We ran r²SCAN+U on FeSe3O9 [Cc] and found that its mean spins with what they induce (Fe) is 4 μB. When RbNa2Ag3As2 [R-3m] is calculated with r²SCAN+rVV10, the hole mass (in the ab plane) is 0.34 m_e and the hole mass (along c) is 0.83 m_e. We ran optB86b-vdW on TaNi7 [Fm-3m] and found that its net moment is 0.09 μB per atom. We ran r²SCAN+rVV10 on TaPtS5 [Cmcm] and found that its layer strain when freed is 0.0 %, its layer spacing in the crystal is 6.03 Å and its shortest contact between layers is 3.64 Å. When BiInS3 [P21/m] (temperature: 600, bands: hse06, carriers: electrons, doping: 19) is calculated with perturbation theory (r²SCAN), the electronic permittivity, as AMSET was given it is 9.0. We ran r²SCAN on BaPt2Cd4 [P4_2/mnm] and found that its shear modulus is 25.9 GPa, its Young's modulus is 69.8 GPa, its Poisson ratio is 0.35, its density is 10.2 g/cm³, its hydrostatic bulk modulus is 76.9 GPa and its universal anisotropy index is 0.11. We ran SevenNet-0 (machine-learned potential) on CsCN5O2 [Cc] and found that its bulk modulus is 11 GPa. When K4MnMo4O15 [P-3] is calculated with HSE06, the calculated least direct gap is 4.04 eV. We ran r²SCAN+U on NpPu2F8 [C2/m] and found that its site moments (Np) is 3.51 μB and its site moments (Pu) is 4.86 μB. When C14H18Cl2N2Pd [P-1] is calculated with HSE06, the calculated least direct gap is 4.11 eV and the calculated band gap with spin-orbit coupling is 4.07 eV. We ran r²SCAN on SrSi6 [Cmcm] (remark: metallic, and in good metals electrons carry most of the heat) and found that its electronic thermal conductivity by Wiedemann Franz at 300 K is 33 W/(m K), its bulk over shear modulus is 1.47, its longitudinal sound speed is 7.02 km/s, its transverse sound speed is 4.19 km/s, its mean sound speed is 4.64 km/s, its Debye temperature is 515 K and its minimum lattice thermal conductivity is 1.2 W/(m K). We ran r²SCAN on wakefieldite (YVO4) and found that its energy of formation is -3.30 eV per atom.